Computed values

r²SCAN run on B27 FeB finished: magnetization μ_0M (r2SCAN) = 0.00 T